With DFT (r2SCAN), we obtain for K6CaCl8 [Fm-3m] a conventional cell volume of 1958 Å³ and a number of formula units Z of 4.
Calculations on Ti2VC2Si [P63mc] with DFT-PBE yield a volume of the conventional unit cell of 138.2 Å³ and a number of formula units Z of 2.
With DFT (r2SCAN), we obtain for BiPdSn [F$\bar{4}$3m, no. 216] a cell volume V of 296.5 Å³ and a number of formula units Z of 4.
Calculations on AsIn$_2$N [P3m1, no. 156] with PET-OMat-S (machine-learned potential) yield a unit-cell volume of 89.38 Å³ and a number of formula units Z of 1.
With r2SCAN+rVV10, we obtain for CsBa3(CN2)(N3)F4 [P21212] a unit cell volume of 526.7 Å³ and a number of formula units Z of 2.
With SevenNet-0 (machine-learned potential), we obtain for Se$_2$Sr [I4/mmm, no. 139] a volume of the unit cell of 187.2 Å³ and a number of atoms in the cell of 6.
Calculations on As$_2$BiSn$_4$ [P1, no. 1] with PET-OMat-S (machine-learned potential) yield a conventional cell volume (Z = 2) of 443.9 Å³.
Calculations on IrPtSi$_2$ [Pmn2$_1$, no. 31] with DFT-PBE yield a unit cell volume (8 atoms) of 119.0 Å³.
With DFT (r2SCAN), we obtain for MnCoIrGe [P4/nmm] a unit cell volume of 102.4 Å³, a number of atoms in the cell of 8 and a volume per atom of 12.80 Å³.
With DFT (r2SCAN), we obtain for AlNbRe$_2$ [Fm$\bar{3}$m, no. 225] a unit cell volume (16 atoms) of 244.0 Å³ and a volume per atom of 15.25 Å³.
With DFT-PBEsol, we obtain for RhRu$_2$Ta [I$\bar{4}$m2, no. 119] a unit-cell volume of 114.6 Å³ and a number of formula units Z of 2.
With DFT (r2SCAN), we obtain for As$_6$Pd$_5$Ti$_6$ [Amm2, no. 38] a unit cell volume (34 atoms) of 550.5 Å³ and a volume per atom of 16.19 Å³.
Calculations on rutile O$_2$V with DFT-PBE yield a unit cell volume (6 atoms) of 59.63 Å³.
Calculations on Hf3VAlSi3 [Pm] with PET-OMat-S (machine-learned potential) yield a conventional cell volume of 133.3 Å³ and a number of atoms in the cell of 8.
Calculations on KRb3Cl4F4 [Amm2] with SevenNet-l3i5 (machine-learned potential) yield a unit cell volume of 614.8 Å³ and a number of formula units Z of 2.
Calculations on Ge$_4$Ni$_2$Pd [R$\bar{3}$m, no. 166] with PET-OMat-S (machine-learned potential) yield a unit cell volume (hexagonal axes) of 328.3 Å³ and a number of atoms in the cell of 21.
Calculations on α-cristobalite GeO$_2$ [P4$_1$2$_1$2, no. 92] with DFT (r2SCAN) yield a volume of the conventional unit cell of 176.6 Å³ and a number of formula units Z of 4.
Calculations on Al$_4$S$_4$SeTe [Cm, no. 8] with PET-MAD-S 1.6+D3(BJ) (machine-learned potential) yield a conventional cell volume (20 atoms) of 446.6 Å³.
Calculations on As$_2$Au$_3$KNa$_2$ [R$\bar{3}$m, no. 166] with hybrid DFT (HSE06) yield a volume of the conventional unit cell (hexagonal axes, Z = 3) of 587.8 Å³.
Calculations on B2 SbSc with HSEsol yield a conventional cell volume of 45.95 Å³ and a number of formula units Z of 1.
With rev-vdW-DF2, we obtain for quartz (O$_2$Si) [P3$_2$21, no. 154] a unit cell volume (Z = 3) of 109.9 Å³.
Calculations on Al$_2$O$_6$SrZr [Imm2, no. 44] with SevenNet-0 (machine-learned potential) yield a unit-cell volume (Z = 2) of 211.9 Å³ and a volume per atom of 10.60 Å³.
With PET-OMAD-S (machine-learned potential), we obtain for GaInN$_4$Sc$_2$ [Pmm2, no. 25] a volume of the unit cell (8 atoms) of 88.98 Å³ and a volume per atom of 11.12 Å³.
Calculations on TiSbSe4 [C2/m] with r2SCAN+D3(BJ) yield a unit-cell volume (12 atoms) of 294.3 Å³.
Calculations on Na2AcYSe4 [P2/m] with optB86b-vdW yield a unit cell volume of 221.6 Å³, a number of atoms in the cell of 8 and a volume per atom of 27.70 Å³.
With optB86b-vdW, we obtain for InN [F$\bar{4}$3m, no. 216] a unit-cell volume (8 atoms) of 126.5 Å³ and a volume per atom of 15.82 Å³.
With r2SCAN+D3(BJ), we obtain for MgO$_6$Si$_2$Zn [C2/c, no. 15] a conventional cell volume of 428.1 Å³ and a number of atoms in the cell of 40.
With rev-vdW-DF2, we obtain for HfMoTe$_4$ [P$\bar{6}$m2, no. 187] a unit-cell volume of 164.8 Å³ and a number of atoms in the cell of 6.
With DFT (r2SCAN), we obtain for glaserite-type NaO$_8$Rb$_3$Ru$_2$ a conventional cell volume of 251.2 Å³ and a number of formula units Z of 1.
With optB86b-vdW+U, we obtain for Au$_2$CdSe$_4$Si [I$\bar{4}$2m, no. 121] a unit-cell volume of 409.3 Å³, a number of formula units Z of 2 and a volume per atom of 25.58 Å³.
Calculations on Au$_2$MgY [P6$_3$/mmc, no. 194] with DFT-PBEsol yield a unit cell volume (Z = 2) of 164.4 Å³.
With MACE-MPA-0 (machine-learned potential), we obtain for Cu$_3$O$_5$Sr$_2$ [Immm, no. 71] a unit cell volume (20 atoms) of 254.8 Å³.